Computed values

PET-OMat-S (machine-learned potential) gives Y2Nb3VGe4 (#21) (remark: without LO-TO splitting) a highest optical phonon frequency at Γ of 293 1/cm.
DFT-LDA gives BaSrCl4 (#123) (remark: without LO-TO splitting) a highest optical phonon frequency at Γ of 217 1/cm.
r²SCAN predicts that magnesium indium oxide (#91) (remark: without LO-TO splitting) has a highest optical phonon frequency at Γ of 667 1/cm.
r²SCAN gives MgAg2Cu (#139) (+2.4% biaxial strain in the (110) plane) (remark: without LO-TO splitting) a highest optical phonon frequency at Γ of 247 1/cm.